DFT results

YAu2Ge (Cmcm); DFT (r2SCAN); absorption of a small sphere in water (400 to 700 nm) 12 μm²/μm³; absorption of a small sphere in water (700 to 1350 nm) 5.4 μm²/μm³
intermetallic SrAgIn₁₁ (#12); DFT (r2SCAN); field gradient Vzz (Sr) 3.43 ×10²¹ V/m²; field gradient's asymmetry (Sr) 0.18; quadrupole coupling size (Sr) 25.3 MHz; highest NQR line (Sr) 4.21 MHz; field gradient Vzz (Ag) 1.76 ×10²¹ V/m²; field gradient's asymmetry (Ag) 0.08
Cs₃CeHo₂Te₆ (cesium cerium holmium telluride) (#12); r2SCAN+rVV10 (remark: 4f levels left out); energy above hull 4 meV/atom; density 5.71 g/cm³; net moment without the 4f moments of Ho 0.00 μB per formula unit
CrH₃Li₃O₃ (#146); LDA+U (remark: doubtful); mean electron mass 4.35 m_e
scheelite-type CaO₄Se; DFT (r2SCAN); distance to the next valence band 0.00 eV
Li3UO4 (Pmmm); PBEsol+U; net moment 0.1 μB/atom
ZnZrNb₂O₈ (zinc zirconium niobium oxide) (#3), antisite zirconium on the zinc sublattice (ZrZn); r2SCAN with HSE06 band edges (remark: further charges may be stable); zero phonon line (hole capture at charge +1) 4.02 eV; relaxation energy (hole capture at charge +1) 0.83 eV; mean phonon energy (hole capture at charge +1) 82 meV; lower bound on the Huang Rhys factor (hole capture at charge +1) 10.0; classical barrier to nonradiative capture (hole capture at charge +1) 3.09 eV; emission peak if radiative (hole capture at charge +1) 3.19 eV
K2NaCdCl5 (Cmc21); r2SCAN+rVV10; mean Bader basin volume (K) 21.0 Å³; mean Bader basin volume (Na) 9.5 Å³; mean Bader basin volume (Cd) 16.4 Å³; mean Bader basin volume (Cl) 33.8 Å³
KBa4Bi3O (I4/mcm); r2SCAN+rVV10; mean phonon frequency (K) 107 cm-1; mean phonon frequency (Ba) 83 cm-1; mean phonon frequency (Bi) 64 cm-1; mean phonon frequency (O) 273 cm-1
intermetallic Hg₂Tl₇ (#164); DFT (r2SCAN); interband ε2 (0.5 eV) 121; interband ε2 (0.75 eV) 68; interband ε2 (1 eV) 48; interband ε2 (1.25 eV) 39; interband ε2 (1.5 eV) 26; interband ε2 (2 eV) 14
AuP₂ (gold phosphide) (#15); DFT (r2SCAN); nearest neighbours (P–P) 2.21 Å; nearest neighbours (Au–P) 2.47 Å
Nb6VPt (Pm-3); DFT (r2SCAN); interband ε2 (3 eV) 17; interband ε2 (5 eV) 12